Calculated properties

At the PBEsol with the coupling to phonons level, ZrWRe [Imma] shows a Sommerfeld constant γ of 6.54 mJ/(mol K²).
At the PBEsol with the coupling to phonons level, MgNiAs [F-43m] shows a Sommerfeld constant γ of 5.41 mJ/(mol K²).
At the PBEsol with the coupling to phonons level, La3Th2 [R-3m] shows a Sommerfeld constant γ of 46.48 mJ/(mol K²).
At the PBEsol with the coupling to phonons level, hexagonal Ru3ReY2 [P63/mmc] shows a Sommerfeld constant γ of 23.70 mJ/(mol K²).